Formula & Space group & Theory & Result & experiment \\
\hline
D022 titanium trialuminide & - & PBEsol & calculated energy band gap 0.00 eV & TiAl3 (phase not stated): band gap 0 eV (metallic, no gap) \\
PdCo$_{2}$ & Fd$\bar{3}$m & r²SCAN & plasma energy 6.41 eV; Fermi velocity v$_{F}$ (rms) 5.47 ×10⁵ m/s; ρ$_{0λ}$ product 7.91 ×10⁻¹⁶ Ω m²; current spin polarization 42 % & - \\
SnZn$_{2}$Y$_{2}$ & Cmmm & r²SCAN & EFG V$_{zz}$ (Sn) -14.2 ×10²¹ V/m²; tin electric field gradient (EFG) asymmetry parameter 0.69 & - \\
Sn$_{3}$CdO$_{7}$ & P$\bar{1}$ & HSE06 & magnetic moment per atom 0.00 μ_B/atom & - \\